Computed values

At the HSE06 with spin–orbit coupling level, p-type conduction in Ba(BF4)2 [C2/m, No. 12] (remark: The holes are so heavy that they may hop rather than move in bands, which the calculation assumes) shows a 600 K Seebeck coefficient when doped to 1e+18 carriers per cubic centimeter of 880 uV/K, a 600 K Seebeck coefficient when doped to 1e+19 carriers per cubic centimeter of 682 uV/K, a 600 K Seebeck coefficient when doped to 1e+20 carriers per cubic centimeter of 483 uV/K and a 600 K Seebeck coefficient when doped to 1e+21 carriers per cubic centimeter of 287 uV/K.
At the r²SCAN with spin–orbit coupling level, p-type conduction in Zr3Pd4As4 [Pm, No. 6] (remark: The undoped crystal's own electrons and holes change the coefficient by 10 μV/K or more up to 10²⁰ per cm³ at 300 K, up to 10²¹ at 600 K and up to 10²¹ at 900 K, and the second set's often at heavier doping and lower temperature too. Those values, of which some even have their sign reversed, hang on the overlap, and on giving electrons and holes the same relaxation time. r2SCAN can close a real gap. HSE06 gives these bands no gap) shows a 600 K Seebeck coefficient when doped to 1e+18 carriers per cubic centimeter of 2 uV/K, a 600 K Seebeck coefficient when doped to 1e+19 carriers per cubic centimeter of 2 uV/K, a 600 K Seebeck coefficient when doped to 1e+20 carriers per cubic centimeter of 7 uV/K and a 600 K Seebeck coefficient when doped to 1e+21 carriers per cubic centimeter of 35 uV/K.
According to HSE06 with spin–orbit coupling, electrons in NaBaBO3 [C2/m] has a 600 K Seebeck coefficient when doped to 1e+18 carriers per cubic centimeter of -515 uV/K, a 600 K Seebeck coefficient when doped to 1e+19 carriers per cubic centimeter of -318 uV/K and a 600 K Seebeck coefficient when doped to 1e+20 carriers per cubic centimeter of -140 uV/K.
According to HSE06 with spin–orbit coupling, electrons in In2Se3 [P-3m1] has a 600 K Seebeck coefficient when doped to 1e+18 carriers per cubic centimeter of -434 uV/K, a 600 K Seebeck coefficient when doped to 1e+19 carriers per cubic centimeter of -313 uV/K and a 600 K Seebeck coefficient when doped to 1e+20 carriers per cubic centimeter of -137 uV/K.